Simulation summary

r2SCAN run on La-Zn-Al compound La₂Zn₇Al (P4̄m2, No. 115) finished: DOS at the Fermi level = 0.56 per eV per atom
r2SCAN run on SmPd₂As₂ (samarium palladium arsenide) (I4/mmm, No. 139) finished: ε_1 at 633 nm = 0.26, imaginary part of the dielectric constant at a wavelength of 633 nm = 13
mBJ run on Sc₂InYN₄ (scandium indium yttrium nitride) (P4mm, No. 99) finished: directional harmonic mean hole mass ⟨1/m_h*⟩⁻¹ = 0.456 m_0
r2SCAN+rVV10 run on Cs3(O2)2 (Fdd2) finished: volume per atom = 24 A^3/atom
r2SCAN run on LaZnSn (P63/mmc) finished: V_zz at the Zn nucleus = 2.03 ×10²¹ V/m², η_Q(Zn) = 0.00, Zn quadrupolar coupling constant C_Q (absolute value) = 5.98 MHz, Zn NQR frequency ν_NQR (highest line) = 1.79 MHz, V_zz at the Sn nucleus = -6.83 ×10²¹ V/m², η_Q(Sn) = 0.00
r2SCAN run on LaO₄N (Pmmn, No. 59) finished: convex hull distance ΔE_hull = 40 meV/atom, E_coh = 5.14 eV per atom, volumetric mass density = 4.65 g/cm^3
r2SCAN run on UOTe (P4/nmm) finished: magnetic polarization J = 0.38 T, spin polarization at the Fermi level = 65 %
r2SCAN+rVV10 run on zinc-blende GaAs(331) surface (remark: may be polar) finished: surface formation energy = 1.1 J/m^2 [observed: GaAs (zinc-blende, F-43m): surface energy = 0.86 J/m² ((110) face)]
DD-RSH-CAM run on VMgPO₂F₈ (Cm, No. 8) finished: calculated E_g^dir = 8.302 eV
r2SCAN+rVV10 run on CaCuScTe₃ (calcium copper scandium telluride) (Cmcm, No. 63) finished: heat of formation = -1.2 eV per atom
r2SCAN+D3(BJ) run on ordered HgBr₁.₅I₀.₅ (Cm, No. 8) finished: min. optical phonon freq. at Γ (imag. as negative) = 13.84 1/cm
r2SCAN run on TbNiGe2 (Cmcm) finished: terbium 5d density of states at the Fermi energy per eV per terbium atom = 0.46, nickel 3d density of states at the Fermi energy per eV per nickel atom = 0.46, germanium 4s density of states at the Fermi energy per eV per germanium atom = 0.055, germanium 4p density of states at the Fermi energy per eV per germanium atom = 0.22
a thermal average over PBEsol's bands (fitted to HSE06's, with spin-orbit coupling) run on SbSe₂ (C2/m, No. 12) finished: hole conductivity effective mass (HSE06 bands) = 0.297 m_0
r2SCAN+rVV10 run on C₂₀H₁₂N₂O₂ (P1̄, No. 2) finished: convex hull distance ΔE_hull = 168 meV/atom, E_coh = 5.60 eV per atom, volumetric mass density = 1.57 g/cm^3
PBEsol run on Sc-Au-In compound ScAuIn₅ (P4/mmm, No. 123), Hg_In center (11-fold site), 1/20 substitution finished: electronic density of states near the Fermi level (within about 0.4 eV) = 0.441 states/eV per atom
PBEsol+DMFT run on ZnRhF₆ (zinc rhodium fluoride) (R3̄, No. 148) finished: largest persistent d-electron local moment in the paramagnet = 0.913 μ_B, largest equal-time local magnetic moment of any d shell = 1.344 μ_B